With r²SCAN, we obtain for AgAl3As2Se2 [P-4m2] a cell volume V (Z = 1) of 190.1 Å³ and a volume per atom of 23.76 Å³.
With LDA, we obtain for TiS [P-6m2] a unit cell volume of 27.97 Å³ and a number of atoms in the cell of 2.
With r2SCAN+rVV10, we obtain for Ba2Ag4GeSb3 [P-4m2, no. 115] a volume of the conventional unit cell of 258.0 Å³ and a number of formula units Z of 1.
With r²SCAN, we obtain for Mg6S4TeSe [P1, no. 1] a volume of the conventional unit cell (12 atoms) of 297.3 Å³ and a volume per atom of 24.78 Å³.
Calculations on RbICl6 [R-3m, no. 166] with AM05 yield a unit cell volume (hexagonal axes) of 770.7 Å³ and a number of atoms in the cell of 24.
Calculations on LiBiO2 [R-3m, no. 166] with PBE+D3(BJ) yield a unit cell volume (hexagonal axes, Z = 3) of 162.1 Å³.
With PBEsol, we obtain for SiGe [Cm, no. 8] a cell volume V of 257.4 Å³ and a number of formula units Z of 6.
Calculations on rock-salt ZnTe [Fm-3m] with r²SCAN yield a unit cell volume of 188.5 Å³ and a number of atoms in the cell of 8.
With r2SCAN+rVV10, we obtain for Ca3Bi2I6 [R-3m, no. 166] a cell volume V (hexagonal axes, Z = 3) of 1318 Å³ and a volume per atom of 39.95 Å³.
Calculations on Cu2CdSiSe4 [Pc, no. 7] with r2SCAN+rVV10 yield a volume of the unit cell of 354.9 Å³, a number of formula units Z of 2 and a volume per atom of 22.18 Å³.
Calculations on MgAg2SnTe4 [I-42m, no. 121] with r²SCAN yield a volume of the conventional unit cell (Z = 2) of 538.6 Å³ and a volume per atom of 33.66 Å³.
With PBEsol, we obtain for wurtzite GaP [P63mc] a unit cell volume (Z = 2) of 80.30 Å³.
With r²SCAN, we obtain for Ba3CoS5 [I4/mcm] a unit cell volume (Z = 4) of 967.3 Å³.
Calculations on Pb3(B3O7)(NO3) [Pnma, no. 62] with r2SCANh yield a volume of the unit cell of 920.7 Å³ and a number of formula units Z of 4.
With r²SCAN, we obtain for TlNi3O6 [C2/m, no. 12] a unit cell volume of 265.8 Å³ and a number of formula units Z of 2.
With r2SCAN+rVV10, we obtain for C13H14Cl2N4OZn [P2/c, no. 13] a unit cell volume of 703.5 Å³ and a number of atoms in the cell of 70.
Calculations on RbNa5P2 [P3m1] with LDA yield a volume of the conventional unit cell of 200.5 Å³ and a number of atoms in the cell of 8.
With LDA, we obtain for NaAlS2 [P-3m1, no. 164] a volume of the conventional unit cell (4 atoms) of 69.00 Å³.
With SevenNet-0 (machine-learned potential), we obtain for HfZr2Ti3NiAl2 [Amm2, no. 38] a volume of the conventional unit cell (18 atoms) of 329.1 Å³ and a volume per atom of 18.28 Å³.
With r²SCAN, we obtain for Sc4In2O9 [P-3c1, no. 165] a volume of the conventional unit cell (30 atoms) of 361.5 Å³.
Calculations on MgZn2S3 [Imm2, no. 44] with PBEsol yield a unit cell volume (12 atoms) of 243.6 Å³.
Calculations on CaBi2SnO6 [R3, no. 146] with HSE06 yield a volume of the unit cell (hexagonal axes, Z = 3) of 450.8 Å³ and a volume per atom of 15.03 Å³.
With SevenNet-l3i5 (machine-learned potential), we obtain for Sr2LaNbO6 [P4/mmm, no. 123] a unit-cell volume (Z = 1) of 164.2 Å³ and a volume per atom of 16.42 Å³.
With PET-OMat-S (machine-learned potential), we obtain for Hf2ZrAl [Pmm2, no. 25] a cell volume V of 84.26 Å³, a number of atoms in the cell of 4 and a volume per atom of 21.07 Å³.
With r2SCAN+rVV10, we obtain for Cu2HgSnTe4 [I-4, no. 82] a unit cell volume (Z = 2) of 475.2 Å³ and a volume per atom of 29.70 Å³.
With r2SCAN+rVV10, we obtain for HfTiNi2 [R-3m] a cell volume (hexagonal axes) of 178.0 Å³ and a number of formula units Z of 3.
Calculations on Zn2SeS [P-4m2, no. 115] with SCAN yield a cell volume V of 83.69 Å³, a number of formula units Z of 1 and a volume per atom of 20.92 Å³.
With r2SCAN+rVV10, we obtain for K2GaAlTe4 [I-4, no. 82] a volume of the conventional unit cell of 561.8 Å³ and a number of formula units Z of 2.
With rVV10, we obtain for C14H12Br4 [P-1, no. 2] a unit cell volume (Z = 1) of 362.7 Å³ and a volume per atom of 12.09 Å³.
Calculations on ScInAl2N4 [P3m1, no. 156] with PBEsol yield a cell volume of 100.9 Å³, a number of formula units Z of 1 and a volume per atom of 12.61 Å³.
Calculations on Ga6AlAs7 [R3m, no. 160] with r²SCAN yield a volume of the unit cell (hexagonal axes, 42 atoms) of 956.3 Å³.
With r²SCAN, we obtain for TaPbS2 [P63/mmc, no. 194] a unit cell volume of 175.7 Å³ and a number of formula units Z of 2.